Computed values

Within r²SCAN, ZnHg3S4 (P-43m) is found to have a volume of the conventional unit cell of 194.5 Å³ and a number of formula units Z of 1.
B2 cobalt monosilicide was studied in PW91, where its unit cell volume equals 21.84 Å³ and its number of atoms in the cell equals 2.
Within r²SCAN, Lu2Sc2SiBiTe2 (Cmmm) is found to have a cell volume (Z = 2) of 413.0 Å³.
Within r²SCAN+rVV10, Y2PtN2 (I4/mmm) is found to have a unit cell volume of 148.8 Å³ and a number of atoms in the cell of 10.
Within MACE-MPA-0 (machine-learned potential), cubic gadolinium oxide is found to have a conventional cell volume (80 atoms) of 1278 Å³ and a volume per atom of 15.97 Å³.
Within PBE+D3(BJ), LiH (lithium hydride) (Fm-3m) is found to have a unit cell volume of 58.79 Å³ and a number of formula units Z of 4.
Within r²SCAN, Cs<sub>3</sub>Al<sub>3</sub>OSe<sub>4</sub>S (P-1) is found to have a volume of the conventional unit cell of 789.8 Å³ and a number of atoms in the cell of 24.
Nb<sub>2</sub>Pt<sub>3</sub> (Immm) was studied in PBEsol, where its unit cell volume (10 atoms) equals 157.5 Å³.